Simulation summary

Formula & Symmetry & Functional & Theoretical least direct gap [eV] & Density [g/cm³] & Energy above competing phases [meV/atom] \\
\hline
LiNbI2Br4 & C2/m & HSEsol & 1.87 & 4.20 & 34 \\